Calculated properties

Q: What does SevenNet-0+D3(BJ) (machine-learned potential) give for Sn₄SiGe₃ [Cm, monoclinic] (+0.5% strain applied along the [001] axis)?
A: The frequency of the lowest Γ-point optical mode (negative values denote imaginary frequencies) is 40.62 cm^-1.

Task: estimate the LDA result for fluorite-type AuIn₂.
Answer: frequency of the lowest Γ-point optical mode (negative values denote imaginary frequencies) 124.6 cm^-1

Q: What does rVV10 give for SnHfV₂S₈ [P2/m, monoclinic]?
A: The frequency of the lowest Γ-point optical mode (negative values denote imaginary frequencies) is -119.0 cm^-1.

Task: estimate the MACE-MPA-0 (machine-learned potential) result for TaMn4Ru [F-43m] (-1% biaxial strain in the (111) plane).
Answer: frequency of the lowest Γ-point optical mode (negative values denote imaginary frequencies) -40.06 cm^-1

Q: What does PET-OMat-S (machine-learned potential) give for Co3Cu3C2 [R32]?
A: The frequency of the lowest Γ-point optical mode (negative values denote imaginary frequencies) is 128.1 cm^-1.

Task: estimate the BEEF-vdW result for AlFBrI [R3m].
Answer: frequency of the lowest Γ-point optical mode (negative values denote imaginary frequencies) -189.0 cm^-1

Q: What does PET-MAD-S 1.6 (machine-learned potential) give for Cd₂HgZnSe₃S [Pmm2, orthorhombic] (+1.2% isotropic strain within the (001) plane)?
A: The frequency of the lowest Γ-point optical mode (negative values denote imaginary frequencies) is 26.47 cm^-1.

Task: estimate the AM05 result for TiNb [Fd-3m, cubic].
Answer: frequency of the lowest Γ-point optical mode (negative values denote imaginary frequencies) 116.6 cm^-1

Task: estimate the SevenNet-l3i5 (machine-learned potential) result for TaCo₂B₂ [I4/mmm, tetragonal].
Answer: frequency of the lowest Γ-point optical mode (negative values denote imaginary frequencies) 147.7 cm^-1

Task: estimate the PBEsol result for CsRb₂AgF₄ [Imm2, orthorhombic].
Answer: frequency of the lowest Γ-point optical mode (negative values denote imaginary frequencies) 32.02 cm^-1, average ε∞ 2.545 and long-wavelength refractive index n∞ averaged over polarisation directions 1.595

Task: estimate the r2SCAN result for LaPd2Ga [R-3m] (on the lattice of LaNi2Ga).
Answer: frequency of the lowest Γ-point optical mode (negative values denote imaginary frequencies) 112.8 cm^-1

Q: What does r2SCAN give for SnSi3 [P-3m1]?
A: The frequency of the lowest Γ-point optical mode (negative values denote imaginary frequencies) is 51.14 cm^-1, the mean phonon thermal conductivity κph at a temperature of 300 K is 54.12 W/mK, the phonon thermal conductivity perpendicular to the c-axis at room temperature is 62.85 W/mK, the c-axis component of the lattice thermal conductivity tensor at room temperature is 36.68 W/mK and the directionally averaged lattice thermal conductivity at room temperature without isotope scattering is 61.76 W/mK.

Q: What does MACE-MPA-0 (machine-learned potential) give for MoCr₇ [I4/mmm, tetragonal] (+1% isotropic strain within the (001) plane)?
A: The frequency of the lowest Γ-point optical mode (negative values denote imaginary frequencies) is 152.7 cm^-1.

Task: estimate the PET-MAD-S 1.6 (machine-learned potential) result for CdTiGa₂ [P4/mmm, tetragonal].
Answer: frequency of the lowest Γ-point optical mode (negative values denote imaginary frequencies) 106.7 cm^-1

Task: estimate the rVV10 result for SbN9 [R-3] (at 2 GPa).
Answer: frequency of the lowest Γ-point optical mode (negative values denote imaginary frequencies) 69.72 cm^-1

Task: estimate the PET-OMAD-S (machine-learned potential) result for rutile lead dioxide.
Answer: frequency of the lowest Γ-point optical mode (negative values denote imaginary frequencies) -85.57 cm^-1

Task: estimate the PET-OMat-S (machine-learned potential) result for Fe₂Ni₂OsIr₇ [Cmm2, orthorhombic].
Answer: frequency of the lowest Γ-point optical mode (negative values denote imaginary frequencies) 86.57 cm^-1

Q: What does PBEsol give for CsAuF6 [R-3m] (+1% biaxial strain in the (0001) plane)?
A: The frequency of the lowest Γ-point optical mode (negative values denote imaginary frequencies) is -26.36 cm^-1.

Task: estimate the PBEsol result for Heusler Co₂MnGa [Fm-3m, cubic] (-0.8% strain applied along the [110] axis).
Answer: frequency of the lowest Γ-point optical mode (negative values denote imaginary frequencies) 231.4 cm^-1

Q: What does PET-OMat-S (machine-learned potential) give for Nb₄Cr [I4/m, tetragonal]?
A: The frequency of the lowest Γ-point optical mode (negative values denote imaginary frequencies) is 131.7 cm^-1.

Task: estimate the GFN1-xTB (tight binding) result for WMo₃SSe₇ [P3m1, trigonal] (remark: doubtful: it relaxed to a cell whose proportions differ from the given one's by over 8%).
Answer: frequency of the lowest Γ-point optical mode (negative values denote imaginary frequencies) 12.14 cm^-1

Task: estimate the HSE06 result for Ti₅Cu₃ [P4/mmm, tetragonal].
Answer: frequency of the lowest Γ-point optical mode (negative values denote imaginary frequencies) 84.83 cm^-1

Q: What does PET-OMat-S (machine-learned potential) give for CoAu [P4/nmm]?
A: The frequency of the lowest Γ-point optical mode (negative values denote imaginary frequencies) is 57.11 cm^-1.

Task: estimate the rVV10 result for Bi4Se4Br3Cl [Cm].
Answer: frequency of the lowest Γ-point optical mode (negative values denote imaginary frequencies) 20.89 cm^-1

Task: estimate the PBEsol result for K3NbS4 [I-43m] (on the lattice of Tl3NbS4).
Answer: frequency of the lowest Γ-point optical mode (negative values denote imaginary frequencies) 60.53 cm^-1, average ε∞ 4.255, long-wavelength refractive index n∞ averaged over polarisation directions 2.063 and birefringence (ne − no) 0.000

Q: What does r2SCAN give for Li₃Sc₃Ag₃Al₂Ga [Imm2, orthorhombic]?
A: The frequency of the lowest Γ-point optical mode (negative values denote imaginary frequencies) is 72.11 cm^-1.

Q: What does LDA give for seleninyl fluoride [P1, triclinic]?
A: The frequency of the lowest Γ-point optical mode (negative values denote imaginary frequencies) is 127.1 cm^-1.

Task: estimate the r2SCAN result for Zr2AgAl [P4/mmm] (+1.5% uniaxial strain along [110], other dimensions held).
Answer: frequency of the lowest Γ-point optical mode (negative values denote imaginary frequencies) 106.3 cm^-1

Task: estimate the SevenNet-0 (machine-learned potential) result for IrAsTe [Pmn2₁, orthorhombic] (+2% isotropic strain within the (100) plane).
Answer: frequency of the lowest Γ-point optical mode (negative values denote imaginary frequencies) 53.10 cm^-1

Task: estimate the r2SCAN result for HfTiPd [P4/nmm, tetragonal] (lattice parameters set to HfTiCu values).
Answer: frequency of the lowest Γ-point optical mode (negative values denote imaginary frequencies) 78.79 cm^-1

Task: estimate the PET-MAD-S 1.6 (machine-learned potential) result for magnesium boron nitride [P4/mmm, tetragonal] (pressurized to 4 GPa).
Answer: frequency of the lowest Γ-point optical mode (negative values denote imaginary frequencies) 155.5 cm^-1, mean phonon thermal conductivity κph at a temperature of 300 K 22.30 W/mK, phonon thermal conductivity perpendicular to the c-axis at room temperature 26.21 W/mK, c-axis component of the lattice thermal conductivity tensor at room temperature 14.49 W/mK and directionally averaged lattice thermal conductivity at room temperature without isotope scattering 23.48 W/mK

Task: estimate the PBEsol result for HfSi3C4 [P-4m2].
Answer: frequency of the lowest Γ-point optical mode (negative values denote imaginary frequencies) 117.4 cm^-1